Simulation summary

When CaFePoO6 in P-31c is calculated with r²SCAN+U, the magnetic moment per formula unit is 4.00 μB.
When BaCaRuGaO6 in F-43m is calculated with HSE06 hybrid DFT (remark: not the ground state), the net moment is 3.0 μB/formula unit.
When MoCdInF6 in P312 is calculated with DFT-LDA (remark: doubtful: it relaxed to a cell whose proportions differ from the given one's by over 8%; another spin order may be lower), the total spin moment is 3.00 μB per formula unit.
When LiAuAs2I8 in C2 is calculated with r2SCAN meta-GGA, the total spin moment is 0.00 μB/formula unit.
When BaSrFeBiO6 in F-43m is calculated with DFT (PBEsol) (remark: other calculations of this phase find no net moment), the total spin moment is 2.95 μB per formula unit.
When K2AuCoO4 in Amm2 is calculated with DFT (PBEsol) (remark: another spin order may be lower), the M_tot is 2.0 μB per formula unit.
We ran HSE06 hybrid DFT on Hf2CrRh in P4/mmm and found that its total spin moment per formula unit is 1.06 μB.
When CuBS2 in I-42d is calculated with r2SCAN meta-GGA, the total magnetic moment is 0.00 μB/formula unit.
When BaInSiH in R-3m is calculated with r²SCAN+rVV10, the total magnetic moment is 0.00 μB per formula unit.
We ran r2SCAN meta-GGA on Ti3Cu4 in I4/mmm and found that its total spin moment per formula unit is 0.00 μB.
When Bi3TaO8 in P-1 is calculated with r2SCAN meta-GGA, the magnetic moment per formula unit is 0.00 μB.
When KAuO in I4/mmm is calculated with DFT (PBE), the magnetic moment is 0.00 μB per formula unit.
When Lu2UHfO8 in I-4 is calculated with HSE06 hybrid DFT, the magnetic moment is 0.00 μB/formula unit.
When BaPd2Sb2 in I4/mmm is calculated with r2SCAN meta-GGA, the net moment per formula unit is 0.00 μB.
When Ir3Cu5 in P4/nmm is calculated with r2SCAN meta-GGA, the magnetic moment is 0.00 μB/formula unit.
We ran DFT (PBEsol) on Fe2AlB2 in Cmmm and found that its total spin moment is 2.33 μB/formula unit.